Computed values

NbRhZn in Imm2 / r2SCAN meta-GGA / shortest Nb–Rh distance: 2.68 angstrom / shortest Nb–Zn distance: 2.70 angstrom
Ni3Cu3Zn2B in P-62m / r2SCAN meta-GGA / shortest Ni–B distance: 2.03 angstrom / shortest Cu–Zn distance: 2.44 angstrom
NiHg4 in Im-3m / r2SCAN meta-GGA / shortest Ni–Hg distance: 2.63 angstrom
La4FeGa3O12 in P-1 / r²SCAN+U / shortest Ga–O distance: 1.97 angstrom / shortest Fe–O distance: 2.00 angstrom / shortest La–O distance: 2.39 angstrom
LaAcAg2Ge2 in P-3m1 / r2SCAN meta-GGA / shortest Ag–Ge distance: 2.64 angstrom / shortest La–Ag distance: 3.31 angstrom / shortest Ac–Ge distance: 3.42 angstrom
K8AuI4Br3 in R-3m / r²SCAN+rVV10 / shortest K–Br distance: 3.31 angstrom / shortest K–Au distance: 3.33 angstrom / shortest K–I distance: 3.45 angstrom
BaFeAl4 in Pmma / r2SCAN meta-GGA / shortest Fe–Al distance: 2.35 angstrom / shortest Ba–Al distance: 3.43 angstrom
Ti5NbZn2 in I4/mmm / r2SCAN meta-GGA / shortest Ti–Zn distance: 2.76 angstrom / shortest Ti–Nb distance: 2.79 angstrom / nearest-neighbour spacing d(Ti–Ti): 2.79 angstrom
Ti5SnSb2 in I4/mcm / r2SCAN meta-GGA / nearest-neighbour spacing d(Sn–Sn): 2.71 angstrom / nearest-neighbour spacing d(Ti–Ti): 2.71 angstrom / shortest Ti–Sb distance: 2.77 angstrom
HfRu5Ga4 in P4/mmm / r2SCAN meta-GGA / shortest Ru–Ga distance: 2.62 angstrom / shortest Hf–Ru distance: 2.73 angstrom
ZnScVO4 in C2/m / r²SCAN+U / shortest Zn–O distance: 1.98 angstrom / shortest V–O distance: 2.00 angstrom / shortest Sc–O distance: 2.09 angstrom
Cm(BF4)3 in P63/m / r2SCAN meta-GGA / shortest B–F distance: 1.33 angstrom / Cm–F nearest-neighbor distance: 2.40 angstrom
GdHI2 in P63/mmc / r²SCAN+rVV10 / shortest Gd–H distance: 2.32 angstrom / shortest Gd–I distance: 3.15 angstrom
Li2ZrGeS4 in P2/m / r2SCAN meta-GGA / shortest Zr–S distance: 2.55 angstrom / shortest Ge–S distance: 2.63 angstrom / shortest Li–S distance: 2.65 angstrom
Cs2HfBr4F2 in I4/mmm / r²SCAN+rVV10 / shortest Hf–F distance: 1.96 angstrom / shortest Hf–Br distance: 2.64 angstrom / shortest Cs–Br distance: 3.69 angstrom
Gd2CCl in R-3m / r2SCAN meta-GGA / shortest Gd–C distance: 2.50 angstrom / shortest Gd–Cl distance: 3.02 angstrom